Calculated properties

[r2SCAN meta-GGA] CaZnGe [P63/mmc]: wavelength (dip in reflectance) = 720 nm, reflectance (dip in reflectance) = 52 %
[r²SCAN+rVV10] Hf3CBi2 [Immm]: wavelength (dip in reflectance) = 690 nm, reflectance (dip in reflectance) = 42 %
[r2SCAN meta-GGA] Ba6In2O [Fm-3m]: wavelength (dip in reflectance) = 450 nm, reflectance (dip in reflectance) = 28 %
[r2SCAN meta-GGA] SrRu2P2 [I4/mmm]: wavelength (dip in reflectance) = 520 nm, reflectance (dip in reflectance) = 37 %
[r2SCAN meta-GGA] YRhIrIn [F-43m]: wavelength (dip in reflectance) = 510 nm, reflectance (dip in reflectance) = 42 %
[r2SCAN meta-GGA] YCu2Se3 [C2/m]: wavelength (dip in reflectance) = 660 nm, reflectance (dip in reflectance) = 16 %
[r2SCAN meta-GGA] Sm2MnGa6 [Fm-3m]: wavelength (dip in reflectance) = 440 nm, reflectance (dip in reflectance) = 53 %
[r²SCAN+rVV10] LaGeBi [Cmcm]: wavelength (dip in reflectance) = 510 nm, reflectance (dip in reflectance) = 45 %
[r2SCAN meta-GGA] CuAl5 [P4/mmm]: wavelength (dip in reflectance) = 650 nm, reflectance (dip in reflectance) = 78 %
[r2SCAN meta-GGA] ScTi2SnN [P4/mmm]: wavelength (dip in reflectance) = 440 nm, reflectance (dip in reflectance) = 41 %
[r2SCAN meta-GGA] YMgSn [I4/mmm]: wavelength (dip in reflectance) = 700 nm, reflectance (dip in reflectance) = 42 %
[r2SCAN meta-GGA] ScNi [Pnma]: wavelength (dip in reflectance) = 460 nm, reflectance (dip in reflectance) = 48 %
[r2SCAN meta-GGA] La2MgSnC [P4/mmm]: wavelength (dip in reflectance) = 570 nm, reflectance (dip in reflectance) = 42 %
[r²SCAN+rVV10] NaCl-type neptunium bismuthide: wavelength (dip in reflectance) = 480 nm, reflectance (dip in reflectance) = 38 %
[r2SCAN meta-GGA] Mg4Ag15Al [P4/mmm]: wavelength (dip in reflectance) = 470 nm, reflectance (dip in reflectance) = 53 %
[r2SCAN meta-GGA] Cu2AuGaSe4 [I-42m]: wavelength (dip in reflectance) = 610 nm, reflectance (dip in reflectance) = 3 %
[r2SCAN meta-GGA] Y2CTe [P63/mmc]: wavelength (dip in reflectance) = 420 nm, reflectance (dip in reflectance) = 24 %
[r2SCAN meta-GGA] MgNi6Zn6 [Immm]: wavelength (dip in reflectance) = 440 nm, reflectance (dip in reflectance) = 46 %
[r2SCAN meta-GGA] DyAsSe [Pnma]: wavelength (dip in reflectance) = 420 nm, reflectance (dip in reflectance) = 31 %
[r2SCAN meta-GGA] Ni2PtGe4 [R-3m]: wavelength (dip in reflectance) = 600 nm, reflectance (dip in reflectance) = 50 %
[r²SCAN+U] Cs2Cu2IrO6 [R-3m]: wavelength (dip in reflectance) = 590 nm, reflectance (dip in reflectance) = 30 %
[r2SCAN meta-GGA] CaPtGe3 [I4mm]: wavelength (dip in reflectance) = 550 nm, reflectance (dip in reflectance) = 47 %
[r²SCAN+rVV10] Lu6MoSb2 [P-62m]: wavelength (dip in reflectance) = 390 nm, reflectance (dip in reflectance) = 38 %
[r2SCAN meta-GGA] CaAu2AlSi [I-4m2]: wavelength (dip in reflectance) = 430 nm, reflectance (dip in reflectance) = 47 %
[r2SCAN meta-GGA] SrPd2GeSb [P4/nmm]: wavelength (dip in reflectance) = 410 nm, reflectance (dip in reflectance) = 21 %
[r2SCAN meta-GGA] PrAlGe [I41md]: wavelength (dip in reflectance) = 420 nm, reflectance (dip in reflectance) = 42 %
[r2SCAN meta-GGA] CaNiIr2Ga4 [R-3m]: wavelength (dip in reflectance) = 740 nm, reflectance (dip in reflectance) = 56 %
[r2SCAN meta-GGA] Ca2La2Ru [P4/mmm]: wavelength (dip in reflectance) = 400 nm, reflectance (dip in reflectance) = 42 %
[r2SCAN meta-GGA] Ti3MoC4 [I4/mmm]: wavelength (dip in reflectance) = 650 nm, reflectance (dip in reflectance) = 40 %
[r2SCAN meta-GGA] Rh2In2Ga [Immm]: wavelength (dip in reflectance) = 470 nm, reflectance (dip in reflectance) = 37 %
[r²SCAN+rVV10] La3PI3 [I4132]: wavelength (dip in reflectance) = 590 nm, reflectance (dip in reflectance) = 13 %
[r2SCAN meta-GGA] CaNi2CuGa4 [R-3m]: wavelength (dip in reflectance) = 490 nm, reflectance (dip in reflectance) = 42 %